DFT results

We ran PET-OMat-S (machine-learned potential) on Ba6PtNi (P-31c, trigonal) and found that its volume of the conventional unit cell is 784.4 Å³ and its number of atoms in the cell is 16.